Compound, Space group, Theory, Result
Ca3Th2PuP6, C2/m, r2SCAN+rVV10, electron effective mass along a 2.8 m_e; conduction-band effective mass along b 6.4 m_e; out-of-plane (⊥ ab) electron effective mass m* 29 m_e
CaCrF5, "C2/c, monoclinic", r2SCAN+U, m_e* along c 0.80 m_e; conduction-band effective mass along b 8.3 m_e
Rb2Li14Sn3O14, Immm, r²SCAN, electron effective mass along a 0.49 m_e; m_e* along c 0.55 m_e; conduction-band effective mass along b 0.58 m_e
Bi2SbS4Br, "C2/m, monoclinic", r2SCAN+rVV10, conduction-band effective mass along b 0.13 m_e; electron mass 3° off the a-axis 0.16 m_e; m_e* (3° from c*) 0.32 m_e
MnPtCl6, "C2, monoclinic", r2SCAN+U+rVV10, electron effective mass m_e* at 7° to [101] 1.0 m_e; conduction-band effective mass along b 4.0 m_e; electron effective mass m_e* at 6° to [10−1] 14 m_e
Cs2Er2PaS6, C2/m, r2SCAN+rVV10, conduction-band effective mass 3° off the bc-plane normal 1.1 m_e; electron effective mass perpendicular to that direction 1.2 m_e
Cs2GeCl5F, "I4mm, tetragonal", r2SCAN+rVV10, effective mass of conduction electrons within the a–b plane 0.64 m_e; m_e* along c 0.80 m_e
C15H10Cl2N4O2, "P-1, triclinic", r2SCAN+rVV10, conduction-band effective mass 5° off the bc-plane normal 3.1 m_e; m_e* (16° from c*) 6.4 m_e; effective electron mass along a direction 10° from [010] 26 m_e
C6H6OS4, "Cc, monoclinic", r2SCAN+rVV10, conduction-band effective mass along b 1.6 m_e; electron mass 6° off the a-axis 11 m_e
Fr4NaCl5, "R-3m, rhombohedral", r2SCAN+rVV10, effective mass of conduction electrons within the a–b plane 0.35 m_e; m_e* along c 0.41 m_e
Li8Mn2Pa2O11, "P1, triclinic", r2SCAN+U, conduction-band effective mass 16° off the bc-plane normal 2.6 m_e; effective electron mass along a direction 14° from [010] 4.7 m_e; m_e* (9° from c*) 16 m_e
C16H12N8Zn, "C2/c, monoclinic", r2SCAN+rVV10, m_e* (7° from c*) 17 m_e; conduction-band effective mass along b 20 m_e; electron mass 7° off the a-axis 45 m_e
Na6PdP2, "R-3m, rhombohedral", r²SCAN, effective mass of conduction electrons within the a–b plane 0.40 m_e; m_e* along c 1.0 m_e
PbCPH6Br3, Pm, r2SCAN+rVV10, conduction-band effective mass along b 0.13 m_e; electron effective mass m_e* at 13° to [10−1] 0.83 m_e; electron effective mass m_e* at 12° to [101] 0.90 m_e
LiLa4AuO8, "Cmmm, orthorhombic", r²SCAN, electron effective mass along a 0.84 m_e; m_e* along c 0.84 m_e
NaSmCoWO6, "P21, monoclinic", r2SCAN+U, conduction-band effective mass along b 3.9 m_e; electron mass 13° off the a-axis 13 m_e
Mn(NH3)2Cl2, C2/m, r2SCAN+U+rVV10, m_e* (8° from c*) 0.40 m_e; conduction-band effective mass along b 0.43 m_e; electron mass 8° off the a-axis 0.44 m_e
C12H14N2O3S3, "P-1, triclinic", r2SCAN+rVV10, electron effective mass m_e* at 13° to [11−1] 2.3 m_e; electron mass 7° off the a-axis 5.9 m_e; electron effective mass m_e* at 11° to [1−1−1] 23 m_e
Na2ZnCoF7, "Imma, orthorhombic", r2SCAN+U, electron effective mass along a 24 m_e; m_e* along c 27 m_e
AuGaS2, Cc, r²SCAN, electron effective mass m_e* at 15° to [101] 0.30 m_e; electron effective mass m_e* at 8° to [10−1] 0.47 m_e; conduction-band effective mass along b 0.56 m_e
Li3PaS4, "P2/c, monoclinic", r²SCAN, electron effective mass in a direction tilted 13 degrees from the c axis 11 m_e; conduction-band effective mass 13° off the bc-plane normal 17 m_e
Gd5Y11O24, "P1, triclinic", r²SCAN, electron effective mass m_e* at 13° to [1−1−1] 0.64 m_e; m_e* (17° from c*) 0.65 m_e; electron effective mass m_e* at 9° to [110] 0.66 m_e
C4H4O4N2, P21/c, r2SCAN+rVV10, m_e* (2° from c*) 2.3 m_e; electron mass 2° off the a-axis 2.5 m_e; conduction-band effective mass along b 4.2 m_e
Bi2MgSe4, R-3m, r2SCAN+rVV10, effective mass of conduction electrons within the a–b plane 0.15 m_e; m_e* along c 0.90 m_e